Fr2Ga2Sb2O in #12 by r2SCAN+D3(BJ)-ATM → cell volume V 439.5 Å³, number of atoms in the cell 14